Computed values

Calculations on Ca(HSO4)2·H2O (C2/c) with r²SCAN+rVV10 yield a volume of the conventional unit cell (Z = 4) of 756.5 Å³ and a volume per atom of 11.82 Å³.